First-principles data

Calculations on Nb₂O₉Pb₃Zr (P4mm) with DFT (PBEsol) yield a unit cell volume of 204.5 Å³ and a number of formula units Z of 1.

Calculations on Ni₂Si₂Ta (I4/mmm) with DFT (PBEsol) yield a unit cell volume (Z = 2) of 125.9 Å³.

Calculations on cubic perovskite O₃SrZr with r2SCAN meta-GGA yield a unit cell volume of 71.50 Å³ and a number of formula units Z of 1.

Calculations on GeSiTa (C2/c) with optB88-vdW yield a unit cell volume of 191.6 Å³, a number of formula units Z of 4 and a volume per atom of 15.97 Å³.

With r2SCAN meta-GGA, we obtain for AgF₅Na₂Pb (Cmc2₁) a unit cell volume (36 atoms) of 532.1 Å³.

With DFT (PBEsol), we obtain for B₂Os₃Y (P6/mmm) a unit cell volume (6 atoms) of 78.84 Å³.

With DFT (PBEsol), we obtain for LuCoH6 (R-3m) a unit cell volume (hexagonal axes) of 161.2 Å³ and a number of atoms in the cell of 24.

Calculations on Na₂Se₃Zr (P6₃/mcm) with DFT (PBE) yield a unit cell volume (Z = 2) of 300.8 Å³.

Calculations on Fe2Co5 (C2/m) with DFT (PBEsol) yield a unit cell volume of 149.5 Å³ and a number of formula units Z of 2.

Calculations on CoCuF₅ (C2/c) with r2SCAN+U yield a unit cell volume (28 atoms) of 348.6 Å³.

Calculations on Ti6VO12 (R-3) with r2SCAN meta-GGA yield a unit cell volume (hexagonal axes) of 568.9 Å³, a number of formula units Z of 3 and a volume per atom of 9.980 Å³.

Calculations on Ga₂In₂SSe₃ (P3m1) with PBE+D3(BJ) yield a unit cell volume (8 atoms) of 207.9 Å³.

With DFT (PBEsol), we obtain for BaCd₂Mg₂Te₅ (P4̄m2) a unit cell volume of 341.3 Å³ and a number of formula units Z of 1.

Calculations on As₄CaGeNaSn₃ (Pm) with r2SCAN+rVV10 yield a unit cell volume of 491.0 Å³ and a number of atoms in the cell of 20.

With PET-MAD-S 1.6 (machine-learned potential), we obtain for CNTaV (R3m) a unit cell volume (hexagonal axes, 12 atoms) of 119.8 Å³.

With PET-OMat-S (machine-learned potential), we obtain for NaCl-type SSn a unit cell volume of 200.0 Å³, a number of formula units Z of 4 and a volume per atom of 25.01 Å³.

With HSE06 hybrid DFT, we obtain for O₈Si₃Sn (P3m1) a unit cell volume (12 atoms) of 231.2 Å³.

Calculations on φ-AgIn₂ (I4/mcm) with PET-MAD-S 1.6 (machine-learned potential) yield a unit cell volume (12 atoms) of 270.2 Å³.

With PET-OMat-S (machine-learned potential), we obtain for IrNiPd₄ (Amm2) a unit cell volume (12 atoms) of 174.4 Å³.

Calculations on GeSc₃Si₄ (Amm2) with r2SCAN meta-GGA yield a unit cell volume (Z = 2) of 274.2 Å³.

With DFT (PBEsol), we obtain for AuLaSb₂Zn (P3m1) a unit cell volume of 134.2 Å³ and a number of atoms in the cell of 5.

With DFT (PBEsol), we obtain for Pt4Au3Ag2Sn3 (P-3m1) a unit cell volume of 208.8 Å³, a number of formula units Z of 1 and a volume per atom of 17.40 Å³.

Calculations on Nb6SbAl (Pm-3) with r2SCAN+D3(BJ)+SOC yield a unit cell volume (8 atoms) of 141.2 Å³.

With MACE-MPA-0 (machine-learned potential), we obtain for Hf₃O₈W (Cmmm) a unit cell volume of 305.1 Å³, a number of formula units Z of 2 and a volume per atom of 12.71 Å³.